Computed values

| Crystal | Space group | System | Method | Result |
|---|---|---|---|---|
| MgHgCd2Se4 | I-42m | Fe on Mg's site | r2SCAN+rVV10 with HSE06 band edges | emission width at 300 K (hole capture at charge 0) 0.26 eV |
| monoclinic Eu3(BO3)2F3 | C2/c | - | r2SCAN | energy of formation -3.27 eV/atom |